When trigonal O8 Pb3 Si1 (P3_221) is calculated with r²SCAN, the cell volume per atom is 12.5 Å³/atom.
We ran r²SCAN+rVV10 on ZrTiGe2Te2 (P4mm) and found that its cell volume per atom is 21.9 Å³/atom.
We ran r²SCAN on hexagonal In2 Ir1 Mg4 Rh1 (P-6m2) and found that its cell volume per atom is 19.2 Å³/atom.
When NaPuO2 (C2/c) is calculated with r²SCAN+U, the cell volume per atom is 15.1 Å³/atom.